DFT results

| crystal | space group | system | theory | WF [eV] |
|---|---|---|---|---|
| (103)-oriented tetragonal Ni3La4O10 surface | - | top layer O, then NiO | r²SCAN | 4.72 |
| (01-12)-oriented Ru3MoY2 surface | R-3m | - | r²SCAN | 3.63 |